Simulation summary

Formula & Space group & Functional & Bulk over shear modulus & Longitudinal sound speed [km/s] & Transverse sound speed [km/s] & Mean sound speed [km/s] & Debye temperature [K] & Minimum lattice thermal conductivity [W/(m K)] \\
\hline
monoclinic Ba$_2$CaAl$_2$P$_4$ & C2/m, #12 & r²SCAN+rVV10 & 1.62 & 5.11 & 2.97 & 3.30 & 337 & 0.72 \\